Simulation summary

compound  symmetry  functional  ΔHf [eV per atom]
Li2Mn(CO3)2(O2)  C2/c  r2SCAN+U  -1.57
Hg3Zn2Se5  Imm2  PET-MAD-S 1.6 (machine-learned potential)  -0.49